DFT results

- monoclinic Ca2SiS8O28 (P2_1/c): r²SCAN silicon 3p occupation number per atom 1.0, barycentre of the filled part of the Si 3p band referenced to the valence band edge Ev -8.68 eV, sulfur 3p occupation number per atom 1.3, barycentre of the filled part of the S 3p band referenced to the valence band edge Ev -6.70 eV, oxygen 2p occupation number per atom 4.8, barycentre of the filled part of the O 2p band referenced to the valence band edge Ev -3.36 eV
- tetragonal Pd3Au4Bi (I4/mmm), neutral bismuth-site vacancy (V_Bi), 32-atom simulation cell, with respect to the elemental phases: MACE-MPA-0 (machine-learned potential) defect formation energy 1.12 eV
- orthorhombic CoPdPt14 (Amm2): r²SCAN average net Bader charge per Co atom 0.79 e, average net Bader charge per Pd atom 0.10 e, average net Bader charge per Pt atom -0.06 e
- triclinic Li4CrNbTe2O12 (P1): r²SCAN Curie-Weiss temperature θCW 9.7 K
- Hf2TiNi2Pd2P4 (Pm): r²SCAN solar absorptance αs (opaque) 48 %, T_lum (film thickness 10 nm) 23 %, hyperbolic bandwidth 0.00 eV, mean imaginary part of the interband dielectric function from 800 to 2500 nm 27
- orthorhombic VCo4Ga3 (Cmcm): GGA-PBEsol V/N 11.5 Å³ per atom
- trigonal TiTa5Al2C4 (P3m1), niobium incorporated on the titanium sublattice (Nb_Ti), 1/4 substitution: r²SCAN density of states N(E) averaged over approximately EF ± 0.4 eV 0.259 states/eV per atom
- orthorhombic La2Ru3Ge5 (Ibam): r²SCAN La 5d projected DOS at the Fermi level (states/eV per La atom) 0.16, La 4f projected DOS at the Fermi level (states/eV per La atom) 0.028, Ru 4d projected DOS at the Fermi level (states/eV per Ru atom) 0.26, Ge 4s projected DOS at the Fermi level (states/eV per Ge atom) 0.011, Ge 4p projected DOS at the Fermi level (states/eV per Ge atom) 0.10
- tetragonal MnCo4Ge6 (I-42m): r²SCAN ⟨V_Bader⟩(Mn) 12.9 Å3, ⟨V_Bader⟩(Co) 12.2 Å3, ⟨V_Bader⟩(Ge) 16.1 Å3
- Al2Se2S (I41md), at 300 K: r2SCAN+rVV10 lattice heat conductivity 4.3 W/mK, kL (no isotope scattering) 4.3 W/mK, lattice thermal conductivity κL for 100 nm grains 2.3 W/mK, lattice thermal diffusivity 3.1 mm²/s, volumetric heat capacity at constant volume 1.36 MJ/(m³ K), heat-capacity-weighted anharmonic linewidth (% of frequency) 1.6
- tetragonal K2Sr2AsP (P-4m2), fixed K2Ba2AsP cell: TASK calculated bandgap energy 2.63 eV
- orthorhombic Li2VO2(PO4) (Pna2_1), electrons: r2SCAN + SOC (remark: The electrons are so heavy that they may hop rather than move in bands, which the calculation assumes) Seebeck coefficient α for a doping density of 1e+18/cm³ at 900 K -827 uV/K, Seebeck coefficient α for a doping density of 1e+19/cm³ at 900 K -629 uV/K, Seebeck coefficient α for a doping density of 1e+20/cm³ at 900 K -430 uV/K, Seebeck coefficient α for a doping density of 1e+21/cm³ at 900 K -230 uV/K
- tetragonal Cu4MnSe4 (I-42m), at p = 8 GPa: PET-OMat-S (machine-learned potential) softest optical mode frequency at q = 0 (negative if unstable) 49.42 1/cm
- orthorhombic LaCu (Cmcm): r²SCAN mass per unit volume 6.780 g/cm3, mean nearest-neighbour distance 2.788 Å, length of lattice vector a 4.125 Å, b-axis lattice constant 10.49 Å, unit-cell parameter c 4.584 Å, average distance from the La site to its 6 nearest neighbors 3.115 Å
- cubic CaScNi4 (F-43m): r²SCAN elastic constant C11 174 GPa, elastic constant C12 104 GPa, elastic constant C44 57.4 GPa
- RuPtO4 (Cmmm): GGA-PBEsol bulk modulus B0 267 GPa
- hexagonal Ti4NbCN4 (P6_3/mmc): r2SCAN with the coupling to phonons γ (r2SCAN) 14.83 mJ/(mol K²)
- tetragonal PtCu15Au4 (P4/mmm): r²SCAN plasma frequency ωp 6.37 eV, Fermi velocity vF (rms) 9.32 ×10⁵ m/s, ρ0λ product 11.9 ×10⁻¹⁶ Ω m², ωp,min 6.09 eV, largest intraband plasma frequency 6.51 eV, product of bulk resistivity and mean free path (ρ0λ) along the optimal axis 11.4 ×10⁻¹⁶ Ω m²
- amorphous Ga25Ag5Te70: r2SCAN+rVV10 (remark: a learned potential made the glass) mass density ρm 5.682 g/cm3, Young's modulus E 27.300 GPa, average atomic coordination 3.130, mean bond distance 2.734 Å, energy of formation ΔEf -0.152 eV atom⁻¹
- orthorhombic NbSi (Cmcm), temperature: 20: self-consistent phonons (a learned potential corrected by r2SCAN, on DFT's structure as the potential relaxed it when warm) minimum static SCPH frequency in the supercell at 20 K with a machine-learned potential corrected to r2SCAN 60 1/cm, static ω of the softest cell-doubling phonon (T = 20 K, SCPH, r²SCAN-corrected ML potential) 76 1/cm, lowest static optical phonon frequency at Γ (SCPH, r²SCAN-corrected potential, 20 K) 187 1/cm, σ^A (20 K, SCPH, r²SCAN-corrected MLIP, incl. zero-point motion) 0.11, volume at 20 K from SCPH with an r2SCAN-corrected machine-learned potential 15.41 Å³ per atom, vibrational free energy at 20 K from SCPH with an r2SCAN-corrected potential 48.6 meV atom⁻¹
- orthorhombic CaTi2Te5 (Cmcm): r²SCAN magnetic moment 0.00 Bohr magnetons per atom
- HfO2 (Pca21), Sr on Hf's site next to Zr on Hf's site: HSE (remark: the host may rearrange around Sr_Hf–Zr_Hf(+2)) defect magnetic moment μ in the q = +2 state 2 μ_B
- orthorhombic Ca2RhIrSb2 (Ibam): r²SCAN electric field gradient Vzz at Sb -10.8 ×10²¹ V/m², asymmetry parameter η of the Sb EFG tensor 0.10, Sb NQCC (absolute value) 142 MHz, highest NQR transition frequency for Sb 42.5 MHz
- tetragonal Mg4In3 (I4/mmm): r²SCAN imaginary dielectric function ε2 (interband only) at 0.5 eV 116, imaginary dielectric function ε2 (interband only) at 0.75 eV 67, imaginary dielectric function ε2 (interband only) at 1 eV 51, imaginary dielectric function ε2 (interband only) at 1.25 eV 62, imaginary dielectric function ε2 (interband only) at 1.5 eV 40, imaginary dielectric function ε2 (interband only) at 2 eV 18
- tetragonal GaAl2As3 (I-4m2), (110)-plane biaxial strain: -1.2%: GLLB-SC calculated bandgap energy 2.17 eV
- Cu2MnCr3S8 (Pmna): r²SCAN Cu 3d projected DOS at the Fermi level (states/eV per Cu atom) 0.42, Mn 3d projected DOS at the Fermi level (states/eV per Mn atom) 0.069, Cr 3d projected DOS at the Fermi level (states/eV per Cr atom) 0.29, S 3p projected DOS at the Fermi level (states/eV per S atom) 0.34
- orthorhombic PbCd2S3 (Imm2): r²SCAN low-frequency dielectric constant 10.7
- PdAu2Sb6 (P-31m): r2SCAN+rVV10 ħω_p (intraband, unscreened) 4.69 eV, minimum Drude plasma frequency over polarization directions 4.54 eV, lowest-energy plasmon 15.56 eV, −ε1/ε2 at 633 nm 0.41, solar absorptance αs (opaque) 30 %, T_lum (film thickness 10 nm) 16 %
- orthorhombic La2YAl2 (Immm): r²SCAN shear modulus 24.7 GPa, elastic modulus 63.5 GPa, negative ratio of transverse to axial strain 0.28, mass per unit volume 4.91 g/cm3, inverse volume compressibility 45.3 GPa, universal anisotropy index (5G_V/GR + KV/KR − 6) 2.0
- RuIr (Pmma): r²SCAN bulk modulus B0 362 GPa
- rhombohedral CdGa4P4S (R3m), sulfur-site vacancy (V_S): r2SCAN with HSE06 band edges (remark: further charges may be stable) no. of unpaired electrons for defect charge +2 0.00, no. of unpaired electrons for defect charge 0 0.00, no. of unpaired electrons for defect charge -1 1, no. of unpaired electrons for defect charge -2 0.00
- tetragonal LaCeMn2Sb2O2 (P4mm): r²SCAN formation energy -1.99 eV atom⁻¹